Computed values

According to AMSET (on r2SCAN's bands), alpha-Na₂O₃Pt (C2/c, monoclinic) has an electron mobility (μe) in the PD of 6.7 cm2/V·s and a hole mobility in the photodiode of 3.9 cm2/V·s.